formula & space group & system & method & isomer shift against Ir metal (Ir) [mm/s] \\
\hline
monoclinic Mg$_4$Ir$_2$B$_3$ & C2/m, No. 12 & 193Ir Mössbauer spectrum & r2SCAN & 1.20 \\
monoclinic Ca$_8$Rh$_2$Ir & Cm, No. 8 & 193Ir Mössbauer spectrum & r2SCAN & 2.40 \\
tetragonal IrPd$_3$In$_4$ & P4/mmm, No. 123 & 193Ir Mössbauer spectrum & r2SCAN & -1.39 \\
monoclinic La$_2$IrPd & P2$_1$/m, No. 11 & 193Ir Mössbauer spectrum & r2SCAN & 2.57 \\